Task: estimate the a thermal average over PBEsol's bands (fitted to HSE06's) result for CuSi₂P₃ (space group Cc).
Answer: electron effective mass for conductivity calculations 0.37 mₑ